When Mg<sub>3</sub>B<sub>5</sub>C in Amm2, no. 38 is calculated with r²SCAN, the formation energy per atom is -0.17 eV/atom.

We ran HSE06 + spin-orbit coupling on n-type carriers in ThNaKF<sub>6</sub> in P-3, no. 147 and found that its S (300 K, doping 1e+18 cm⁻³) is -492 μV K⁻¹, its S (300 K, doping 1e+19 cm⁻³) is -298 μV K⁻¹, its S (300 K, doping 1e+20 cm⁻³) is -136 μV K⁻¹ and its S (300 K, doping 1e+21 cm⁻³) is -57 μV K⁻¹.

We ran r2SCAN+U+rVV10 on CuAgRb<sub>2</sub>Br<sub>5</sub> in Cmc2<sub>1</sub>, no. 36 and found that its largest sphere-integrated spin magnetisation is 0.33 μ_B and its energy change from the most favourable altermagnetic order to the most favourable competing order is -1.2 meV per magnetic atom.

We ran r2SCAN+rVV10 on ordered Ga<sub>0.5</sub>Al<sub>0.5</sub>Sb in R3m, no. 160 and found that its EFG tensor eigenvalue V<sub>zz</sub> for Ga is 0.00 ×10²¹ V/m², its EFG tensor eigenvalue V<sub>zz</sub> for Al is 0.034 ×10²¹ V/m², its quadrupole asymmetry parameter for aluminum is 0.00, its absolute value of eQV_zz/h at the aluminum nucleus is 0.120 MHz and its highest nuclear quadrupole resonance frequency of aluminum is 0.036 MHz.

We ran mBJ on monoclinic magnesium tungstate (+0.75% axial strain in the [100] direction) and found that its effective mass of electrons is 3.21 mₑ.

When Pb<sub>3</sub>Mg<sub>2</sub>S<sub>3</sub>Se<sub>2</sub> in Imm2, no. 44 is calculated with HSE06, the largest Pb–ligand distance in the first coordination shell is 3.176 Å.

When GeSSe in Ima2, no. 46 is calculated with MGGAC, the orientationally averaged effective hole mass (harmonic average) is 1.903 mₑ.

We ran r²SCAN on CsPbTeF in P-6m2 and found that its magnetic moment per atom is 0.00 μ_B/atom.

When WNi<sub>2</sub>O<sub>5</sub> in C2/m, no. 12 is calculated with r2SCAN+U, the ρ is 6.95 g cm⁻³ and the formation energy with respect to competing phases is 100 meV per atom.

When C<sub>12</sub>H<sub>15</sub>NO in P2<sub>1</sub>, no. 4 is calculated with r2SCAN+rVV10, the carbon 2p occupation number per atom is 2.9, the occupied C 2p band centre relative to the VBM is -4.29 eV, the hydrogen 1s occupation number per atom is 0.7, the occupied H 1s band centre relative to the VBM is -4.74 eV, the oxygen 2p occupation number per atom is 4.6 and the occupied O 2p band centre relative to the VBM is -3.55 eV.

We ran r²SCAN on Zn<sub>7</sub>Cu<sub>4</sub>La<sub>3</sub> in C2/m, no. 12 and found that its plasma frequency ω<sub>p</sub> is 3.41 eV, its v<sub>F</sub>,rms is 4.06 ×10⁵ m/s, its ρ·λ is 18.9 ×10⁻¹⁶ Ω m², its minimum plasma frequency is 2.83 eV, its maximum Drude plasma frequency is 4.21 eV and its ρλ along the most favorable axis is 13.2 ×10⁻¹⁶ Ω m².

When MoRh3Zn2 in P4/mmm is calculated with r²SCAN, the hyperbolic window width is 0.00 eV and the mean interband ε″ (800–2500 nm) is 39.

We ran r2SCAN+rVV10 on MnC4N4H20Te2 in P-1, no. 2 and found that its magnetic moment per atom is 0.00 μ_B/atom.

When Y2AlSb in Amm2 is calculated with r2SCAN+rVV10, the elastic modulus c<sub>44</sub> is 41.5 GPa, the elastic modulus c<sub>55</sub> is 30.4 GPa and the elastic modulus c<sub>66</sub> is 85.4 GPa.

When n-type carriers in In<sub>2</sub>MgTe<sub>2</sub>Se<sub>2</sub> in C2, no. 5 is calculated with HSE06 + spin-orbit coupling, the max. power factor/τ (Seebeck magnitude ≥ 100 μV/K, T = 300 K) is 1.7 ×10¹⁰ W/(m K² s), the max. power factor/τ (Seebeck magnitude ≥ 100 μV/K, T = 600 K) is 5.0 ×10¹⁰ W/(m K² s) and the max. power factor/τ (Seebeck magnitude ≥ 100 μV/K, T = 900 K) is 21 ×10¹⁰ W/(m K² s).

We ran r²SCAN on Ga<sub>11</sub>In<sub>3</sub> in Immm, no. 71 and found that its ρ is 6.55 g cm⁻³.